Simulation summary

USn [R-3m, no. 166], +2.4% uniaxial strain along [0001] by LDA → net magnetic moment 0.88 μB per atom
Hf4Mn [Ibam, no. 72], -1% biaxial strain in the (001) plane by r²SCAN → net magnetic moment 0.20 μB per atom
Cu2MgMn3O8 [P4332, no. 212] by r2SCAN+U → net magnetic moment 0.64 μB per atom [expt.: CuMg0.5Mn1.5O4 (alloy, spinel, Fd-3m): saturation moment per atom = 0.399 μB (4.2 K, treated at 900 C in O2, furnace cooled)]
HfTi2GeO8 [I-42m] by r²SCAN → net magnetic moment 0.00 μB per atom
copper metasilicate [Pmma, no. 51] by LDA (remark: not the ground state) → net magnetic moment 0.20 μB per atom
ScAuAl2 [Cmcm, no. 63] by r²SCAN → net magnetic moment 0.00 μB per atom
sodium orthotellurate [P21/c, no. 14] by r²SCAN → net magnetic moment 0.00 μB per atom
Zr3InC [Pm-3m, no. 221] by r²SCAN → net magnetic moment 0.00 μB per atom
BaSrPt [R-3m, no. 166] by rev-vdW-DF2 → net magnetic moment 0.00 μB per atom
Cs6CdGe8 [Fmm2, no. 42] by HSE06 → net magnetic moment 0.00 μB per atom
KNiInCl6 [P312] by r2SCAN+U+rVV10 → net magnetic moment 0.22 μB per atom
LiIn2NpCl6 [C2/m] by r2SCAN+rVV10 → net magnetic moment 0.40 μB per atom
Sr3Ni2O6 [R-3c, no. 167] by r²SCAN (remark: the magnetic order is undecided) → net magnetic moment 0.18 μB per atom
Y2CrNiSi4 [Pmmn, no. 59] by r²SCAN → net magnetic moment 0.00 μB per atom
ScAg4Zn5 [P4/mmm, no. 123] by r²SCAN → net magnetic moment 0.00 μB per atom
TlCdFe2I8 [P1, no. 1] by r2SCAN+U+rVV10 → net magnetic moment 0.00 μB per atom
NiPt2InSb2 [P63/mmc, no. 194] by r²SCAN → net magnetic moment 0.00 μB per atom
LiTlMn2Br6 [C2/c] by r2SCAN+U+rVV10 → net magnetic moment 0.00 μB per atom
silicon pyrophosphate [P63/m, no. 176] by r2SCAN+rVV10 → net magnetic moment 0.00 μB per atom
Sr5GaSi2 [I4/mcm] by r²SCAN → net magnetic moment 0.00 μB per atom
ruthenium monosilicide [Pnma, no. 62] by r²SCAN → net magnetic moment 0.00 μB per atom
molybdenum tribromide [P63/mcm, no. 193] by r2SCAN+U+rVV10 → net magnetic moment 0.00 μB per atom
Pt3Ni [P4/mmm, no. 123], +0.8% uniaxial strain along [001] by MS-B86bl → net magnetic moment 0.46 μB per atom
AuNbSbTe4 [R3m, no. 160] by r2SCAN+rVV10 (remark: the magnetic order is undecided) → net magnetic moment 0.00 μB per atom
Ba2Sr4La3W6N18 [Immm, no. 71] by r²SCAN → net magnetic moment 0.00 μB per atom
K2TeSe2 [Cmc21, no. 36] by r2SCAN+rVV10 → net magnetic moment 0.00 μB per atom
Nb4GaSnC2 [P-6m2, no. 187] by r²SCAN → net magnetic moment 0.00 μB per atom
Ni3GeO5 [C2/m, no. 12] by r2SCAN+U → net magnetic moment 0.00 μB per atom
CeYBr3 [C2/m, no. 12] by r2SCAN+rVV10 → net magnetic moment 0.00 μB per atom
NaCaYCdF8 [I-4m2, no. 119] by r²SCAN → net magnetic moment 0.00 μB per atom
RuAg6Pd2 [Immm, no. 71] by PBEsol (remark: doubtful) → net magnetic moment 0.21 μB per atom
Ta2CoMo6 [C2/m, no. 12] by HSE12s → net magnetic moment 0.28 μB per atom